Calculations on MoNbCo₂Si₄ (P4̄m2) with GGA-PBEsol yield an enthalpy of formation of -0.35 eV atom⁻¹.

Calculations on monoclinic TlGaSe2 (C2/c) with BEEF-vdW yield an enthalpy of formation of -0.61 eV atom⁻¹.